First-principles data

Q: What does HISS give for ordered Mg0.5Hg0.25Zn0.25Se0.25Te0.75 (Cm)?
A: The directionally averaged hole effective mass (harmonic mean) is 0.307 m₀ and the energy of mixing ΔE_mix (reference states: Mg3ZnSeTe3 and Hg3ZnSeTe3, both in space group Cm) is 18.86 meV per atom.

Q: What does HSE06+SOC give for free holes in Ca2Bi2O2S3 (C2/m)?
A: The thermopower at 900 K for a doping level of 1e+18 cm⁻³ is 641 μV K⁻¹, the thermopower at 900 K for a doping level of 1e+19 cm⁻³ is 444 μV K⁻¹, the thermopower at 900 K for a doping level of 1e+20 cm⁻³ is 252 μV K⁻¹ and the thermopower at 900 K for a doping level of 1e+21 cm⁻³ is 107 μV K⁻¹.

Q: What does DFT (PBEsol) give for V2MoO8 (Cmm2) (-2% [001] uniaxial strain)?
A: The E_strained − E_unstrained is 0.860 meV per atom and the uniaxial tensile stress (negative in compression) is -1.165 GPa.

Task: estimate the r²SCAN+rVV10 result for geminite (CuHAsO4·H2O).
Answer: conduction-band density-of-states effective mass 12 m₀, effective density of states in the conduction band at room temperature 1e+21 cm^-3, energy difference from the first conduction band to the next with the same spin 0.07 eV, density-of-states mass md* for holes 12 m₀, effective density of states in the valence band at room temperature 1.1e+21 cm^-3 and E(VB) − E(VB−1) in the spin channel of the valence-band maximum 0.02 eV

Task: estimate the r2SCAN meta-GGA result for TaMoTe4 (Pmn2_1).
Answer: crystal density 8.08 g/cc, ΔE vs. competing phases 10 meV per atom, E_coh 4.13 eV atom⁻¹ and density of states at the Fermi level 0.41 per eV per atom

When SnO (P4/nmm) is measured, the refractive index is 2.78 (at 589 nm).
Task: estimate the r²SCAN and r²SCAN+rVV10 result for SnO (Pca2_1).
Answer: ion-clamped dielectric constant 6.18, ionic dielectric constant 5.41, refractive index 2.49, birefringence Δn 0.038, sub-bandgap reflectance 0.182 and electronic contribution to the polarizability 5.75 Å³ per formula unit

Task: estimate the DFT (PBEsol) result for Sn4Ge7Pb (P3m1).
Answer: lowest zone-center optical phonon frequency (negative if imaginary) 23.36 cm-1

Task: estimate the r²SCAN+SOC result for NaRhTeO6 (P-31c).
Answer: μ_orb of Rh (spins ∥ c) 0.046 μ_B, μ_orb of O (spins ∥ c) 0.004 μ_B, Rh orbital moment for magnetization along [1 −1 0] 0.094 μ_B and O orbital moment for magnetization along [1 −1 0] 0.005 μ_B